Q: What does r²SCAN give for ordered CaCuP0.5As0.5 (space group P-6m2, no. 187)?
A: The unit-cell volume is 114.5 Å³ and the number of atoms in the cell is 6.

Task: estimate the r2SCAN0 result for W (space group Im-3m).
Answer: unit-cell volume 31.48 Å³ and number of atoms in the cell 2

Q: What does vdW-DF3-opt2 give for ZrAs2O6F2 (space group P-3m1, no. 164)?
A: The unit-cell volume (Z = 1) is 165.1 Å³.

Q: What does GGA-PBE give for ordered Ta0.5Nb0.5Bi (space group Imm2, no. 44)?
A: The unit-cell volume (8 atoms) is 189.6 Å³ and the volume per atom is 23.71 Å³.

Task: estimate the HSE result for Cu9Au2Pt (space group P-3m1, no. 164).
Answer: unit-cell volume (12 atoms) 158.1 Å³

Task: estimate the r2SCAN+D3 result for MgCr2O4 (space group Fd-3m).
Answer: unit-cell volume (56 atoms) 573.4 Å³ and volume per atom 10.24 Å³

Task: estimate the SOGGA result for LiTaO3 (lithium tantalate) (space group Pm-3m, no. 221).
Answer: unit-cell volume (Z = 1) 60.57 Å³

Q: What does r²SCAN give for MgRb3H5 (space group I4/mcm, no. 140)?
A: The unit-cell volume (36 atoms) is 765.0 Å³.

Task: estimate the r²SCAN result for VNaP2S6 (space group Fdd2, no. 43).
Answer: unit-cell volume 1908 Å³ and number of formula units Z 8

Q: What does GGA-PBEsol give for ordered Ga0.5Al0.5 (space group Cm, no. 8)?
A: The unit-cell volume is 203.3 Å³ and the number of atoms in the cell is 12.

Task: estimate the GGA-PBEsol result for CdSe (cadmium selenide) (space group Fm-3m, no. 225).
Answer: unit-cell volume (Z = 4) 177.6 Å³ and volume per atom 22.19 Å³

Q: What does GGA-PBE give for MoWO6 (space group P4mm, no. 99)?
A: The unit-cell volume is 115.5 Å³ and the number of formula units Z is 1.

Task: estimate the r2SCAN+rVV10 result for Nb3TiS6 (space group Pm, no. 6).
Answer: unit-cell volume (Z = 1) 178.9 Å³

Task: estimate the r2SCAN+rVV10 result for Sc2Se3 (space group R-3m).
Answer: unit-cell volume (hexagonal axes) 363.9 Å³ and number of formula units Z 3

Task: estimate the r2SCAN+U result for NbGaCoO6 (space group P2/c, no. 13).
Answer: unit-cell volume 192.2 Å³, number of atoms in the cell 18 and volume per atom 10.68 Å³

Task: estimate the r²SCAN result for ordered Ta0.5Nb0.5As0.5Sb0.5 (space group Cm, no. 8).
Answer: unit-cell volume (16 atoms) 308.9 Å³

Q: What does r²SCAN give for IrYGe2 (space group Cmcm, no. 63)?
A: The unit-cell volume (Z = 4) is 309.6 Å³.

Task: estimate the HSE result for Hg2Zn3MgO6 (space group Pm, no. 6).
Answer: unit-cell volume (Z = 1) 144.7 Å³ and volume per atom 12.06 Å³

Q: What does r2SCAN+rVV10 give for stannite HgCu2SiTe4 (space group I-42m, no. 121)?
A: The unit-cell volume is 440.6 Å³ and the number of atoms in the cell is 16.

Task: estimate the GGA-PBEsol result for Rh (space group Fm-3m).
Answer: unit-cell volume (4 atoms) 54.16 Å³

Task: estimate the LDA+U result for BiLiO2 (space group P63/mmc, no. 194).
Answer: unit-cell volume (8 atoms) 130.9 Å³

Task: estimate the rVV10 result for Hf3S2Se2Te2 (space group P3m1, no. 156).
Answer: unit-cell volume (9 atoms) 238.8 Å³

Q: What does GGA-PBE give for SnGeS4 (space group Cmmm, no. 65)?
A: The unit-cell volume is 269.3 Å³ and the number of formula units Z is 2.

Q: What does GGA-PBEsol give for Zn3Rh2Y (space group P6/mmm, no. 191)?
A: The unit-cell volume (Z = 1) is 97.12 Å³ and the volume per atom is 16.19 Å³.